First-principles data

Calculations on AuK2P (Cmcm, #63) with AFQMC on cohesion (with the RPA's size correction) yield an E_coh (AFQMC) of 2.72 eV/atom and a fraction of the cohesive energy due to electron correlation of 54.5 %. Calculations on antiperovskite Mg3AsN (Pm-3m) with AFQMC on cohesion (with the RPA's size correction) yield an E_coh (AFQMC) of 3.411 eV/atom and a fraction of the cohesive energy due to electron correlation of 45 %.